{"formula": "Zr6NbRh5", "sg": "Immm", "xc": "r2SCAN meta-GGA", "conventional cell volume (Z = 2) [Å³]": 429.8}
{"formula": "Ca₃Fe₂Re₂O₁₂", "sg": "P1, No. 1", "xc": "r2SCAN meta-GGA", "conventional cell volume (19 atoms) [Å³]": 222.3, "volume per atom [Å³]": 11.70}
{"formula": "ZnSnO₃", "sg": "R3m, No. 160", "xc": "PBE+D3(BJ)", "conventional cell volume (hexagonal axes) [Å³]": 181.3, "number of formula units Z": 3}
{"formula": "HfZn₃Ga₃", "sg": "R-3m, No. 166", "xc": "PET-MAD-S 1.6 (machine-learned potential)", "conventional cell volume (hexagonal axes) [Å³]": 374.2, "number of atoms in the cell": 21, "volume per atom [Å³]": 17.82}